When ZrTe2S (space group P21/m) is calculated with SCAN+rVV10 (remark: doubtful: this method may have relaxed the cell to another structure than the given one), the DOS within ~0.4 eV of EF is 0.205 states/eV per atom. We ran mBEEF on the (100) surface of Y3GeC (space group Cmcm) (7.4 Å film) and found that its DOS within ~0.4 eV of EF is 0.492 states/eV per atom. When the point defect Al_Ga in rock-salt gallium telluride (space group Fm-3m) (1 in 27) is calculated with r2SCAN (remark: doubtful), the DOS within ~0.4 eV of EF is 0.445 states/eV per atom. We ran MGGAC on BaFe4Sb12 (space group Im-3) and found that its DOS within ~0.4 eV of EF is 0.338 states/eV per atom, its spin polarization near the Fermi level is -90.93 % and its largest atomic spin magnetic moment is 0.793 μ_B.